Computed values

compound, symmetry, functional, remark, total spin moment [μB per formula unit]
K2BiRuO6, Fm-3m, LDA, -, 0.00
SrAs2O6, P-31m, r2SCAN, -, 0.00
Mn5CoIn6, Immm, HSE06, another spin order may be lower, 21.56
Rb2V3Cl8, C2/m, r²SCAN+U+rVV10, -, 3.00
copper molybdate-III, -, HSE06, not the ground state, 1.00
Ba6La2Fe4O15, Cc, r²SCAN+U, -, 10.00
Li2Cu2HfS4, I-42m, PBE, -, 0.00
TlMo2O2Cl7, Pmmn, r²SCAN+U+rVV10, -, 0.00